Calculated properties

According to r²SCAN, NbMnRuIr in F-43m has a unscreened plasma energy of free electrons of 3.22 eV, a lowest plasmon of 14.05 eV, a sunlight absorbed by an opaque piece of 43 %, a daylight through a 10 nm film of 11 % and a mean interband ε2 from 800 to 2500 nm of 35.
At the r2SCAN+rVV10 level, Ag2SnBi in Pbcm shows a field gradient Vzz (Sn) of 6.22 ×10²¹ V/m², a field gradient's asymmetry (Sn) of 0.37, a field gradient Vzz (Bi) of 11.3 ×10²¹ V/m², a field gradient's asymmetry (Bi) of 0.40, a quadrupole coupling size (Bi) of 116 MHz and a highest NQR line (Bi) of 19.0 MHz.
At the r²SCAN level, KScGeBr3Cl3 in P1 shows a formation energy of -1.77 eV per atom.
According to r²SCAN, Ca2Au7Zn2 in C2/m has an absorption of a small sphere in water (400 to 700 nm) of 31 μm²/μm³ and an absorption of a small sphere in water (700 to 1350 nm) of 3.4 μm²/μm³.
According to r2SCAN+U, SrNi3(CO3)4 in R32 has a rms displacement at 298 K (Sr, c) of 0.095 Å, a rms displacement at 298 K (Sr, perpendicular to c) of 0.093 Å, a rms displacement at 298 K (Ni, c) of 0.082 Å, a rms displacement at 298 K (Ni, perpendicular to c) of 0.073 Å, a rms displacement at 298 K (C, c) of 0.086 Å and a rms displacement at 298 K (C, perpendicular to c) of 0.075 Å.
At the r2SCAN+U level, Sr3YFe2O8 in Cm shows a magnetisation of 0.57 T.
At the r2SCAN+U level, K5Ti3F14 in P4/mnc shows a highest phonon frequency of 592 cm-1.
According to the study of a defect in HSE06 (with r2SCAN+rVV10's lattice and size correction), Br_S in ScSbS3 in P21/m has a defect's acceptor level by HSE06, above the valence-band top of 0.83 eV, a defect's deepest level by HSE06, from the nearer band edge of 0.46 eV and a Br's donor level below the conduction-band bottom, by HSE06 of 0.46 eV.
At the OFR2 level, Ti_Zr in HfZrIr6 in P4/mmm (1 in 4) (remark: doubtful: it includes the strain energy of another functional's geometry) shows a substitution energy of 0.19 eV.
According to r²SCAN, LaCe2MoN5 in I4/mcm has a formation energy of -1.42 eV per atom.
At the r2SCAN+U level, NiTe6O13 in R-3 (at 600 K) shows a cubic forces at classical thermal displacements percent of harmonic of 21, a four phonon percent of heat carrying phonons scattering of 15 and a tunnelling percent of conductivity of 54.
At the AM05 level, La2FeRuAl6 in P4/mmm (2 + 2 superlattice) shows a density of states within about 0.4 eV of the Fermi level of 0.363 states/eV per atom.
According to r2SCAN+rVV10, C15H14N2O in P-1 has an electrons per atom (filled shells, C 2p) of 2.8, a band centre from the valence band top (filled shells, C 2p) of -4.40 eV, an electrons per atom (filled shells, H 1s) of 0.7, a band centre from the valence band top (filled shells, H 1s) of -5.54 eV, an electrons per atom (filled shells, O 2p) of 4.7 and a band centre from the valence band top (filled shells, O 2p) of -2.79 eV.
According to r²SCAN, Mn3Pd12Sn in P4/mmm has a magnetisation of 0.71 T and a spin polarisation at Fermi level of -31 %.
At the r2SCAN+U level, orthorhombic CuGeO3 shows a mean spins with what they induce (Cu) of 1 μB.
At the r²SCAN level, Hf5Ga in Cmmm shows a states at the Fermi level per eV per atom of its element (Hf 5d) of 1.02, a states at the Fermi level per eV per atom of its element (Ga 4s) of 0.014 and a states at the Fermi level per eV per atom of its element (Ga 4p) of 0.23.
According to r2SCAN+rVV10, CsRbFe2Se4 in C2 has a calculated band gap of 1.11 eV.
According to r²SCAN, MnRhZn2 in Fm-3m has a bulk modulus of 146 GPa.
At the HSE06 with spin–orbit coupling level, holes in antifluorite Mg2Si shows a highest power factor over relaxation time (300 K) of 23 ×10¹⁰ W/(m K² s), a highest power factor over relaxation time (600 K) of 57 ×10¹⁰ W/(m K² s) and a highest power factor over relaxation time (900 K) of 99 ×10¹⁰ W/(m K² s).
At the HSE level, BeZnTeS in Pm shows a calculated band gap of 2.09 eV.
According to r²SCAN, PtZn4(13-1) in Cm has a surface energy of 1.22 J/m².
At the r2SCAN+rVV10 level, C3H4KN7O in P21 shows a vibrational free energy (50 K) of 175 meV/atom, a vibrational free energy (100 K) of 173 meV/atom, a vibrational free energy (200 K) of 166 meV/atom, a vibrational free energy (298 K) of 154 meV/atom, a vibrational free energy (600 K) of 97 meV/atom and a vibrational free energy (1000 K) of -20 meV/atom.
At the r2SCAN with HSE06 band edges level, Mg on Li's site in RbLiMoO4 in Cc (remark: further charges may be stable) shows a unpaired electrons (charge +1) of 0.00 and a unpaired electrons (charge 0) of 1.
According to r²SCAN, ZrSiSe in P4/nmm has a plasma energy (a) of 2.4 eV and a plasma energy (c) of 1.2 eV.
According to r2SCANh, Li2ZnSiSe4 in I-4 has an electronic permittivity of 4.87, a lowest optical vibration at Γ of 72 cm⁻¹ and a highest vibration at Γ, with the longitudinal shift of 448 cm⁻¹.
According to r²SCAN, Y4RhS3 in Cmmm has a bulk modulus of 84 GPa.
According to r²SCAN, CsK2Au3Sb2 in R-3m has an onset of strong absorption (10 per μm) of 1.862 eV, a reflectance at 589 nm of 41.10 %, a refractive index at 589 nm of 4.185, an extinction coefficient at 589 nm of 1.240, a refractive index at 193 nm of 1.290 and an extinction coefficient at 193 nm of 1.298.
At the WC level, Sc2PdAl3 in R-3m shows a density of states within about 0.2 eV of the Fermi level of 0.747 states/eV per atom.
At the r²SCAN level, Ba2MgAu6Al in R-3m shows an interband ε2 (3 eV) of 6.5 and an interband ε2 (5 eV) of 4.5.
At the r²SCAN level, Ba2NiPdZn6 in Fm-3m shows a unscreened plasma energy of free electrons of 2.89 eV, a lowest plasmon of 10.56 eV, a sunlight absorbed by an opaque piece of 51 %, a daylight through a 10 nm film of 20 % and a mean interband ε2 from 800 to 2500 nm of 16.
According to r2SCAN with HSE06 band edges, C_O in 2H-YCuO2 (remark: further charges may be stable) has a unpaired electrons (charge 0) of 2, a unpaired electrons (charge -1) of 1 and a unpaired electrons (charge -2) of 0.00.
At the r²SCAN level, SrCa2Rh in Pnma shows a formation energy of -0.25 eV per atom.